DFT results

compound & functional & superconducting temperature at other mu star without 4f moments (0.10) [K] & superconducting temperature at other mu star without 4f moments (0.16) [K] \\
\hline
Heusler HoAu2In & DFT (r2SCAN) & 2.1 & 1.0 \\